[r²SCAN] SrNdAl3O7 (Cmm2) (remark: 4f levels left out): energy above hull = 6 meV/atom, density = 4.41 g/cm³